{"formula": "orthorhombic Y3GaSi", "sg": "Cmmm", "xc": "r2SCAN", "lightness in the CIE L*a*b* color space": 77, "CIELAB red-green coordinate a*": -1, "colour coordinate b*": 14, "CIELAB chroma C*": 14}
{"formula": "Nb2Rh2InSb", "sg": "I-42d", "xc": "r2SCAN", "calculated direct band gap [eV]": 0.48, "calculated Eg (with SOC) [eV]": 0.44}
{"formula": "tetragonal TiTa3Nb4", "sg": "P4/mmm", "xc": "LDA", "calculated energy gap [eV]": 0.00}
{"formula": "tetragonal Pd2Au6Sn", "sg": "P4_2/mnm", "xc": "r2SCAN", "average interband dielectric loss factor ε″ over the 800–2500 nm band": 44}
{"formula": "NASICON-type CuTi2(PO4)3", "xc": "r2SCAN", "K0 [GPa]": 131}
{"formula": "trigonal SrPtTeO6", "sg": "P312", "xc": "HSE06", "calculated energy gap [eV]": 4.07}
{"formula": "triclinic C16H18ClN3O2", "sg": "P-1", "xc": "r²SCAN+rVV10", "average C Bader charge [e]": 0.11, "average H Bader charge [e]": 0.24, "average O Bader charge [e]": -1.25, "average N Bader charge [e]": -0.96, "average Cl Bader charge [e]": -0.76}
{"formula": "cubic ZrNiIrIn", "sg": "F-43m", "xc": "r2SCAN", "ε2^inter(0.5 eV)": 81, "ε2^inter(0.75 eV)": 93, "ε2^inter(1 eV)": 38, "ε2^inter(1.25 eV)": 18, "ε2^inter(1.5 eV)": 13, "ε2^inter(2 eV)": 12}
{"formula": "monoclinic Pb3BrCl5", "sg": "C2/m", "xc": "r²SCAN+rVV10", "average Pb Bader charge [e]": 1.34, "average Br Bader charge [e]": -0.61, "average Cl Bader charge [e]": -0.68}
{"formula": "tetragonal Y2RhIr3Ge4", "sg": "P-4m2", "xc": "r2SCAN", "minimum iridium–germanium bond distance d_min [Å]": 2.41, "minimum rhodium–germanium bond distance d_min [Å]": 2.48, "minimum yttrium–iridium bond distance d_min [Å]": 3.19}
{"formula": "orthorhombic ordered Cs0.25Na0.75I", "sg": "Cmmm", "xc": "r²SCAN shifted to the HSE06 gap + SOC", "refractive index along the a axis at 589 nm": 1.87, "real part of the refractive index for E ∥ b at 589 nm": 1.86, "RI at 589 nm (along c)": 1.85}
{"formula": "MoNi3Cu2Pd2", "sg": "Pmm2", "case": "1 + 1 superlattice", "xc": "r2SCAN", "enthalpy of formation [eV/atom]": 0.12}
{"formula": "orthorhombic CoCu2", "sg": "Cmcm", "xc": "HSE06", "remark": "doubtful: it includes the strain energy of another functional's geometry", "enthalpy of formation [eV/atom]": 0.09}
{"formula": "monoclinic Mg8Ir2In", "sg": "C2/m", "xc": "r2SCAN", "C11 [GPa]": 114, "C12 [GPa]": 28.6, "C13 [GPa]": 27.7, "C22 [GPa]": 88.4, "C23 [GPa]": 15.9, "C33 [GPa]": 86.5}
{"formula": "Pd5SnSi", "sg": "P4/mmm", "xc": "WC", "DOS within ~0.2 eV of EF [states/eV per atom]": 0.144}
{"formula": "monoclinic K2In2GeO6", "sg": "C2/m", "xc": "r2SCAN", "calculated direct band gap [eV]": 3.05}
{"formula": "La2O3 glass", "case": "magnesium at the lanthanum position (Mg_La), site-averaged, EF at VBM, referenced to hcp Mg and dhcp La", "xc": "r2SCAN", "remark": "the same calculation in HSE06 failed its lab check; a learned potential made the glass", "defect formation energy (q = 0) [eV]": 4.56, "defect formation energy (q = -1) [eV]": 4.77}
{"formula": "orthorhombic KNa2P", "sg": "Pmmn", "case": "+0.75% (001) biaxial strain", "xc": "RS-DDH", "calculated minimum vertical band gap [eV]": 1.094}
{"formula": "W(110) on ThO2(111)", "xc": "r²SCAN+rVV10", "remark": "this method failed a lab check: a work of adhesion's change between two substrates", "work of interfacial separation per unit area [J/m²]": 1.56, "work of adhesion (capped at twice the metal surface energy) [J/m²]": 1.56, "angle of contact [deg]": 127}
{"formula": "monoclinic BaBiO3", "sg": "C2/m", "case": "under biaxial strain of +2% in the (001) plane, other dimensions fixed", "xc": "HSE12s", "calculated energy gap [eV]": 1.00}
{"formula": "tetragonal Ti3Ni4Bi4", "sg": "I-42m", "xc": "r2SCAN", "static dielectric constant κ": 28.9}
{"formula": "monoclinic Li3RhO4", "sg": "C2/m", "xc": "r2SCAN", "Rh 4d PDOS per atom integrated over occupied states": 6.7, "centre of gravity of the occupied Rh 4d states with respect to the top of the valence band [eV]": -3.93, "O 2p PDOS per atom integrated over occupied states": 5.0, "centre of gravity of the occupied O 2p states with respect to the top of the valence band [eV]": -2.75}
{"formula": "tetragonal La2MgPd4P3", "sg": "P-4m2", "xc": "r2SCAN", "plasma frequency ωp [eV]": 2.85, "r.m.s. Fermi speed [×10⁵ m/s]": 3.47, "resistivity–mean free path product (ρλ) [×10⁻¹⁶ Ω m²]": 23.3, "minimum plasma frequency [eV]": 2.46, "maximum Drude plasma frequency [eV]": 3.02, "ρλ along the most favorable axis [×10⁻¹⁶ Ω m²]": 20.9}
{"formula": "C4H5AgN4S2", "sg": "P-1", "case": "holes", "xc": "r²SCAN + SOC", "remark": "The holes are so heavy that they may hop rather than move in bands, which the calculation assumes", "Seebeck coefficient α for a doping density of 1e+18/cm³ at 300 K [uV/K]": 681, "Seebeck coefficient α for a doping density of 1e+19/cm³ at 300 K [uV/K]": 483, "Seebeck coefficient α for a doping density of 1e+20/cm³ at 300 K [uV/K]": 285, "Seebeck coefficient α for a doping density of 1e+21/cm³ at 300 K [uV/K]": 88}
{"formula": "tetragonal Fe5Ni2Ir", "sg": "I4/mmm", "xc": "r²SCAN + SOC", "μ₀M_spin [T]": 2.06}
{"formula": "Hf7ZrO16", "sg": "P1", "xc": "r2SCAN", "remark": "signs depend on the cell's orientation", "NLO coefficient d32 [pm/V]": 0.14, "NLO coefficient d14 [pm/V]": 0.09, "NLO coefficient d33 [pm/V]": -0.08, "NLO coefficient d31 [pm/V]": -0.03}
{"formula": "monoclinic BiVO4", "sg": "C2", "xc": "r2SCAN", "remark": "signs depend on the cell's orientation", "optical-phonon contribution to the Pockels tensor element r43 [pm/V]": 8.24, "optical-phonon contribution to the Pockels tensor element r41 [pm/V]": 6.17, "optical-phonon contribution to the Pockels tensor element r22 [pm/V]": 3.48, "optical-phonon contribution to the Pockels tensor element r32 [pm/V]": 2.28, "optical-phonon contribution to the Pockels tensor element r52 [pm/V]": 0.89, "optical-phonon contribution to the Pockels tensor element r12 [pm/V]": 1.66}
{"formula": "Al6C3N2", "sg": "R-3m", "case": "Si on Al's site, site 6c at 0 0 0.19, in the growth that favours it most", "xc": "r²SCAN with HSE06 band edges", "remark": "further charges may be stable; Its formation energy is below zero at every Fermi level, so either the crystal takes up this defect in bulk, or a competing phase that would limit it isn't listed", "defect formation energy E^f for a mid-gap Fermi level [eV]": -1.11}
{"formula": "RuAl(110) on Hf-terminated SrHfO3(010)", "xc": "r²SCAN+rVV10", "interlayer distance at the interface [Å]": 1.96}
{"formula": "In2Se5", "sg": "Cc", "case": "electrons", "xc": "r²SCAN + SOC", "peak thermoelectric power factor per relaxation time at 300 K [×10¹⁰ W/(m K² s)]": 4.6, "peak thermoelectric power factor per relaxation time at 600 K [×10¹⁰ W/(m K² s)]": 12, "peak thermoelectric power factor per relaxation time at 900 K [×10¹⁰ W/(m K² s)]": 20}
{"formula": "amorphous Si52Al48 oxynitride with 16% N", "xc": "r2SCAN", "remark": "a learned potential made the glass", "formation energy per atom (ΔEf) [eV/atom]": -2.654}
{"formula": "cubic SnNiSb", "sg": "F-43m", "xc": "RPA@r²SCAN", "enthalpy of formation [eV/atom]": -0.10}